CaCoAs$_2$O$_7$ in P2$_1$/c, monoclinic by r²SCAN+U -> volume of the conventional unit cell 576.4 Å³, number of formula units Z 4, volume per atom 13.10 Å³
K$_4$Hf$_5$O$_{12}$ in P$\bar{3}$m1, trigonal by r²SCAN+rVV10 -> volume of the conventional unit cell 298.2 Å³, number of formula units Z 1
Hg$_5$Se$_2$Te$_3$ in R3m, rhombohedral by PET-MAD-S 1.6 (machine-learned potential) -> volume of the conventional unit cell (hexagonal axes) 997.0 Å³, number of atoms in the cell 30
Pb2SeTe in P4/mmm by DFT-PBE -> volume of the conventional unit cell (4 atoms) 132.8 Å³
PbAu$_2$SiSe$_4$ in I222, orthorhombic by LAK -> volume of the conventional unit cell 469.0 Å³, number of formula units Z 2
Ti4N2PSe in P-6m2 by DFT (LDA) -> volume of the conventional unit cell (Z = 1) 95.87 Å³, volume per atom 11.98 Å³
Ca$_3$Zn$_3$Ga$_8$ in Immm, orthorhombic by DFT-r2SCAN -> volume of the conventional unit cell 526.4 Å³, number of atoms in the cell 28
Y$_4$LaSb$_5$ in I4/m, tetragonal by DFT-PBEsol -> volume of the conventional unit cell (Z = 2) 592.6 Å³